DFT results

Crystal & Symmetry & Functional & Result \\
\hline
Cu$_{3}$In$_{2}$P$_{4}$O$_{16}$ & P2$_{1}$/c, No. 14 & r2SCAN meta-GGA & rms atomic displacement of copper per Cartesian direction at 298 K 0.088 angstrom; rms atomic displacement of indium per Cartesian direction at 298 K 0.070 angstrom; rms atomic displacement of phosphorus per Cartesian direction at 298 K 0.069 angstrom; rms atomic displacement of oxygen per Cartesian direction at 298 K 0.090 angstrom \\
thallium titanium oxide Tl$_{2}$TiO$_{3}$ & Pnma, No. 62 & r2SCAN meta-GGA & rms atomic displacement of thallium per Cartesian direction at 298 K 0.139 angstrom; rms atomic displacement of titanium per Cartesian direction at 298 K 0.095 angstrom; rms atomic displacement of oxygen per Cartesian direction at 298 K 0.134 angstrom \\
rubidium cobalt selenide Rb$_{2}$CoSe$_{2}$ & Ibam, No. 72 & r2SCAN+rVV10 & rms atomic displacement of rubidium per Cartesian direction at 298 K 0.156 angstrom; rms atomic displacement of cobalt per Cartesian direction at 298 K 0.129 angstrom; rms atomic displacement of selenium per Cartesian direction at 298 K 0.140 angstrom \\
BaKPS$_{4}$ & Pnma, No. 62 & r2SCAN+rVV10 & rms atomic displacement of potassium per Cartesian direction at 298 K 0.202 angstrom; rms atomic displacement of barium per Cartesian direction at 298 K 0.123 angstrom; rms atomic displacement of phosphorus per Cartesian direction at 298 K 0.120 angstrom; rms atomic displacement of sulfur per Cartesian direction at 298 K 0.149 angstrom \\
strontium cobalt tungsten oxide (Sr₂CoWO₆) & P2₁/c, monoclinic & r2SCAN+U & rms atomic displacement of strontium per Cartesian direction at 298 K 0.088 angstrom; rms atomic displacement of cobalt per Cartesian direction at 298 K 0.068 angstrom; rms atomic displacement of tungsten per Cartesian direction at 298 K 0.058 angstrom; rms atomic displacement of oxygen per Cartesian direction at 298 K 0.092 angstrom \\
LaH$_{6}$P$_{3}$O$_{6}$ & P$\bar{1}$, No. 2 & r2SCAN meta-GGA & rms atomic displacement of lanthanum per Cartesian direction at 298 K 0.099 angstrom; rms atomic displacement of hydrogen per Cartesian direction at 298 K 0.205 angstrom; rms atomic displacement of phosphorus per Cartesian direction at 298 K 0.123 angstrom; rms atomic displacement of oxygen per Cartesian direction at 298 K 0.137 angstrom \\
AlBa$_2$ScSe$_5$ & Cmc2$_1$ & r2SCAN+rVV10 & rms atomic displacement of barium per Cartesian direction at 298 K 0.109 angstrom; rms atomic displacement of scandium per Cartesian direction at 298 K 0.100 angstrom; rms atomic displacement of aluminum per Cartesian direction at 298 K 0.105 angstrom; rms atomic displacement of selenium per Cartesian direction at 298 K 0.104 angstrom \\
HfO2 & Pbca & r2SCAN meta-GGA & rms atomic displacement of hafnium per Cartesian direction at 298 K 0.052 angstrom; rms atomic displacement of oxygen per Cartesian direction at 298 K 0.070 angstrom \\
Ag2CdGeS4 & Pmn21 & r2SCAN meta-GGA & rms atomic displacement of silver per Cartesian direction at 298 K 0.184 angstrom; rms atomic displacement of cadmium per Cartesian direction at 298 K 0.146 angstrom; rms atomic displacement of germanium per Cartesian direction at 298 K 0.107 angstrom; rms atomic displacement of sulfur per Cartesian direction at 298 K 0.129 angstrom \\
scheelite-type MoSrO$_{4}$ & - & r2SCAN meta-GGA & rms atomic displacement of strontium per Cartesian direction at 298 K 0.086 angstrom; rms atomic displacement of molybdenum per Cartesian direction at 298 K 0.080 angstrom; rms atomic displacement of oxygen per Cartesian direction at 298 K 0.104 angstrom \\
Cd$_{2}$P$_{2}$Se$_{6}$ & R$\bar{3}$, No. 148 & r2SCAN+rVV10 & rms atomic displacement of cadmium per Cartesian direction at 298 K 0.155 angstrom; rms atomic displacement of phosphorus per Cartesian direction at 298 K 0.111 angstrom; rms atomic displacement of selenium per Cartesian direction at 298 K 0.129 angstrom \\
beryllium indium sulfide BeIn$_{2}$S$_{4}$ & I$\bar{4}$2m, No. 121 & r2SCAN meta-GGA & rms atomic displacement of beryllium per Cartesian direction at 298 K 0.110 angstrom; rms atomic displacement of indium per Cartesian direction at 298 K 0.103 angstrom; rms atomic displacement of sulfur per Cartesian direction at 298 K 0.105 angstrom \\
Zr-Pt-Ga-Bi compound Zr$_{2}$Pt$_{2}$GaBi & I$\bar{4}$2d, No. 122 & r2SCAN meta-GGA & rms atomic displacement of zirconium per Cartesian direction at 298 K 0.066 angstrom; rms atomic displacement of platinum per Cartesian direction at 298 K 0.068 angstrom; rms atomic displacement of gallium per Cartesian direction at 298 K 0.078 angstrom; rms atomic displacement of bismuth per Cartesian direction at 298 K 0.068 angstrom \\
cesium protactinium fluoride CsPaF$_{6}$ & R$\bar{3}$, No. 148 & r2SCAN meta-GGA & rms atomic displacement of cesium per Cartesian direction at 298 K 0.183 angstrom; rms atomic displacement of protactinium per Cartesian direction at 298 K 0.169 angstrom; rms atomic displacement of fluorine per Cartesian direction at 298 K 0.214 angstrom \\
Bi$_{2}$Se$_{2}$S & R3m, No. 160 & r2SCAN+rVV10 & rms atomic displacement of bismuth per Cartesian direction at 298 K 0.114 angstrom; rms atomic displacement of selenium per Cartesian direction at 298 K 0.106 angstrom; rms atomic displacement of sulfur per Cartesian direction at 298 K 0.111 angstrom \\
BaSn2 & P-3m1 & r2SCAN meta-GGA & rms atomic displacement of barium per Cartesian direction at 298 K 0.123 angstrom; rms atomic displacement of tin per Cartesian direction at 298 K 0.111 angstrom \\